Crystal; Space group; Theory; Result
Al2GaPt9; P4/mmm; r2SCAN; "CIELAB lightness L* 83; a* value 0.00; color parameter b* -3; CIELAB chroma C* 3"
LaAu2Sn; P63/mmc; r2SCAN; "mean Bader effective charge Q_B of La 1.69 e; mean Bader effective charge Q_B of Au -0.92 e; mean Bader effective charge Q_B of Sn 0.15 e"